DFT results

Q: What does HSE06 give for the rhombohedral Au<sub>3</sub>Cu(10-10) surface in R-3m (film thickness 8.2 Å) (remark: doubtful: it includes the strain energy of another functional's geometry)?
A: The surface energy is 1.02 J/m².

Q: What does B3LYP give for tetragonal BiCu<sub>16</sub>Zn<sub>7</sub>AlGe<sub>7</sub>S<sub>32</sub> in P-42m?
A: The formation energy is -0.59 eV per atom.

Q: What does r2SCAN give for VIr<sub>3</sub> on a GaN(000-1) substrate?
A: The interface energy is 2.03 J/m².

Task: estimate the r2SCAN result for tetragonal Y<sub>2</sub>AuGa<sub>8</sub> in P4/mmm.
Answer: theoretical band gap with spin-orbit coupling 0.00 eV

Q: What does r2SCAN give for tetragonal BaAg<sub>3</sub>Ge in I4mm?
A: The interband ε2 (0.5 eV) is 12, the interband ε2 (0.75 eV) is 39, the interband ε2 (1 eV) is 27, the interband ε2 (1.25 eV) is 19, the interband ε2 (1.5 eV) is 17 and the interband ε2 (2 eV) is 20.

Q: What does optB88-vdW give for orthorhombic ordered Ga<sub>0.25</sub>Al<sub>0.75</sub>P<sub>0.5</sub>As<sub>0.5</sub> in Cmm2 (remark: doubtful: it includes the strain energy of another functional's geometry)?
A: The formation energy is -0.60 eV per atom.

Q: What does r2SCAN give for cubic TiCrMnIr in F-43m?
A: The colour CIELAB (L*) is 81, the colour CIELAB (a*) is -2, the colour CIELAB (b*) is 3 and the colour CIELAB (C*) is 4.

Q: What does HSE06 + SOC give for holes in monoclinic CaAlSiN<sub>3</sub> in P2<sub>1</sub>?
A: The Seebeck coefficient at 600 K (doping 1e+18 per cm³) is 726 μV/K, the Seebeck coefficient at 600 K (doping 1e+19 per cm³) is 528 μV/K, the Seebeck coefficient at 600 K (doping 1e+20 per cm³) is 331 μV/K and the Seebeck coefficient at 600 K (doping 1e+21 per cm³) is 146 μV/K.

Task: estimate the r2SCAN result for rhombohedral AuAg in R-3m.
Answer: bulk modulus 130 GPa

Task: estimate the r²SCAN shifted to the HSE06 gap result for trigonal Ag<sub>3</sub>Fe(CN)<sub>6</sub> in P-31m.
Answer: refractive index at long wavelengths 1.82, electronic permittivity 3.32, refractive index at 589 nm 1.90, birefringence at long wavelengths 0.150, birefringence at 589 nm 0.186 and onset of direct absorption at 1 per μm 2.48 eV

Task: estimate the r2SCAN result for triclinic CuAl<sub>2</sub>Se<sub>3</sub>S in P1.
Answer: states at the Fermi level 0.30 per eV per atom

Task: estimate the r2SCAN result for cubic Th(BH<sub>4</sub>)<sub>3</sub> in Fm-3c.
Answer: states at the Fermi level per eV per atom of its element (Th 6d) 1.52, states at the Fermi level per eV per atom of its element (Th 5f) 1.60, states at the Fermi level per eV per atom of its element (B 2p) 0.22 and states at the Fermi level per eV per atom of its element (H 1s) 0.010